{"formula": "L10 ZnPt", "sg": "No. 123", "xc": "DFT-r2SCAN", "states at the Fermi level per eV per atom of its element (Pt 5d)": 0.17, "states at the Fermi level per eV per atom of its element (Zn 3d)": 0.008}
{"formula": "CoZr4Ge", "sg": "No. 124", "xc": "DFT-r2SCAN", "states at the Fermi level per eV per atom of its element (Zr 4d)": 0.99, "states at the Fermi level per eV per atom of its element (Co 3d)": 0.72, "states at the Fermi level per eV per atom of its element (Ge 4s)": 0.028, "states at the Fermi level per eV per atom of its element (Ge 4p)": 0.20}
{"formula": "Hf4GeAs", "sg": "No. 124", "xc": "DFT-r2SCAN", "states at the Fermi level per eV per atom of its element (Hf 5d)": 0.42, "states at the Fermi level per eV per atom of its element (Ge 4s)": 0.005, "states at the Fermi level per eV per atom of its element (Ge 4p)": 0.072, "states at the Fermi level per eV per atom of its element (As 4s)": 0.007, "states at the Fermi level per eV per atom of its element (As 4p)": 0.083}
{"formula": "Rh5V", "sg": "No. 65", "xc": "DFT-r2SCAN", "states at the Fermi level per eV per atom of its element (V 3d)": 0.42, "states at the Fermi level per eV per atom of its element (Rh 4d)": 0.70}
{"formula": "Ta2SiH", "sg": "No. 140", "xc": "DFT-r2SCAN", "states at the Fermi level per eV per atom of its element (Ta 5d)": 0.71, "states at the Fermi level per eV per atom of its element (Si 3p)": 0.067, "states at the Fermi level per eV per atom of its element (H 1s)": 0.009}
{"formula": "Al7Au3Ho", "sg": "No. 167", "xc": "DFT-r2SCAN", "states at the Fermi level per eV per atom of its element (Ho 5d)": 0.28, "states at the Fermi level per eV per atom of its element (Au 5d)": 0.035, "states at the Fermi level per eV per atom of its element (Al 3p)": 0.16}
{"formula": "SnAuSb2", "sg": "No. 65", "xc": "r2SCAN+rVV10", "states at the Fermi level per eV per atom of its element (Au 5d)": 0.11, "states at the Fermi level per eV per atom of its element (Sn 5s)": 0.061, "states at the Fermi level per eV per atom of its element (Sn 5p)": 0.55, "states at the Fermi level per eV per atom of its element (Sb 5s)": 0.055, "states at the Fermi level per eV per atom of its element (Sb 5p)": 0.41}
{"formula": "Sc4SnSbO", "sg": "Cmcm", "xc": "DFT-r2SCAN", "states at the Fermi level per eV per atom of its element (Sc 3d)": 0.95, "states at the Fermi level per eV per atom of its element (Sn 5s)": 0.003, "states at the Fermi level per eV per atom of its element (Sn 5p)": 0.11, "states at the Fermi level per eV per atom of its element (Sb 5s)": 0.003, "states at the Fermi level per eV per atom of its element (Sb 5p)": 0.067, "states at the Fermi level per eV per atom of its element (O 2p)": 0.031}
{"formula": "Ti2NiP2", "sg": "P63/mmc", "xc": "DFT-r2SCAN", "states at the Fermi level per eV per atom of its element (Ti 3d)": 0.63, "states at the Fermi level per eV per atom of its element (Ni 3d)": 0.16, "states at the Fermi level per eV per atom of its element (P 3p)": 0.021}
{"formula": "LaScCu2", "sg": "P4/mmm", "xc": "DFT-r2SCAN", "states at the Fermi level per eV per atom of its element (La 5d)": 1.16, "states at the Fermi level per eV per atom of its element (La 4f)": 0.14, "states at the Fermi level per eV per atom of its element (Sc 3d)": 0.77, "states at the Fermi level per eV per atom of its element (Cu 3d)": 0.092}
{"formula": "TiNb14In", "sg": "P4/mmm", "xc": "DFT-r2SCAN", "states at the Fermi level per eV per atom of its element (Ti 3d)": 1.24, "states at the Fermi level per eV per atom of its element (Nb 4d)": 1.00, "states at the Fermi level per eV per atom of its element (In 5s)": 0.044, "states at the Fermi level per eV per atom of its element (In 5p)": 0.35}
{"formula": "CaIn3Sn", "sg": "Cmcm", "xc": "DFT-r2SCAN", "states at the Fermi level per eV per atom of its element (Ca 3d)": 0.26, "states at the Fermi level per eV per atom of its element (In 5s)": 0.11, "states at the Fermi level per eV per atom of its element (In 5p)": 0.24, "states at the Fermi level per eV per atom of its element (Sn 5s)": 0.047, "states at the Fermi level per eV per atom of its element (Sn 5p)": 0.38}
{"formula": "Pu2Rb5F12", "sg": "No. 12", "xc": "r2SCAN+U", "states at the Fermi level per eV per atom of its element (Pu 6d)": 0.010, "states at the Fermi level per eV per atom of its element (Pu 5f)": 4.48, "states at the Fermi level per eV per atom of its element (F 2p)": 0.036}
{"formula": "Zn17ZrHf", "sg": "No. 160", "xc": "DFT-r2SCAN", "states at the Fermi level per eV per atom of its element (Hf 5d)": 0.88, "states at the Fermi level per eV per atom of its element (Zr 4d)": 0.97, "states at the Fermi level per eV per atom of its element (Zn 3d)": 0.006}
{"formula": "Sc2La2CSb2", "sg": "No. 139", "xc": "DFT-r2SCAN", "states at the Fermi level per eV per atom of its element (La 5d)": 1.16, "states at the Fermi level per eV per atom of its element (La 4f)": 0.092, "states at the Fermi level per eV per atom of its element (Sc 3d)": 0.70, "states at the Fermi level per eV per atom of its element (C 2p)": 0.081, "states at the Fermi level per eV per atom of its element (Sb 5s)": 0.005, "states at the Fermi level per eV per atom of its element (Sb 5p)": 0.082}
{"formula": "ordered W0.25Mo0.75B", "sg": "No. 38", "xc": "DFT-r2SCAN", "states at the Fermi level per eV per atom of its element (W 5d)": 0.61, "states at the Fermi level per eV per atom of its element (Mo 4d)": 0.76, "states at the Fermi level per eV per atom of its element (B 2p)": 0.089}